DFT results

Ba6Zr4O13 in P4/mmm by r²SCAN => bulk modulus 105 GPa
K2Co3(SO4)3(OH)2·2H2O in No. 36 by r2SCAN+U => bulk modulus 47 GPa
ZnFeLa2C in No. 123 by r²SCAN => bulk modulus 76 GPa
Al4CaSr in No. 216 by r²SCAN => bulk modulus 56 GPa
Ti4HfC2N3 in No. 107 by SevenNet-l3i5 (machine-learned potential) => bulk modulus 270 GPa
Rh4Ge3Si in Pm by r²SCAN => bulk modulus 177 GPa
Bi2TeS2 in No. 160 by r2SCAN+D4 => bulk modulus 32 GPa
AlIn2F9 in No. 150 by r²SCAN => bulk modulus 61 GPa
PdSbSe in P213 by r2SCAN+rVV10 => bulk modulus 97 GPa
ScLiSi2 in No. 62 by r²SCAN => bulk modulus 73 GPa
Cu4HfY2Ge4 in No. 71 by r²SCAN => bulk modulus 119 GPa
AlGaCuNi in No. 216 by GAM => bulk modulus 133 GPa
Nb2OS2 in No. 139 by r2SCAN+rVV10 => bulk modulus 68 GPa
1T-TiSe2 in P-3m1 by revPBE+D3 => bulk modulus 53 GPa
Hf3Nb3Si2 in R32, 1 + 1 superlattice by MACE-MPA-0 (machine-learned potential) => bulk modulus 177 GPa
double perovskite BiCuCs2Cl6 by PBEsol => bulk modulus 36 GPa
NiV4InSe8 in No. 216 by PET-OMat-S (machine-learned potential) => bulk modulus 54 GPa
Au2PdNiSb8 in No. 139 by PBEsol => bulk modulus 90 GPa
Au2MoTa in No. 65 by PBEsol => bulk modulus 229 GPa
MoHfCl8 in No. 3 by r2SCAN+U+rVV10 => bulk modulus 14 GPa
Pd6SnTeS in I4mm by r²SCAN => bulk modulus 117 GPa
Sc4S7O in Cm by SevenNet-0 (machine-learned potential) (remark: doubtful: it relaxed to a cell whose proportions differ from the given one's by over 8%) => bulk modulus 71 GPa
IrGe in P63/mmc by PBEsol => bulk modulus 210 GPa
MgHg3RhNi in C2/m by PBEsol => bulk modulus 98 GPa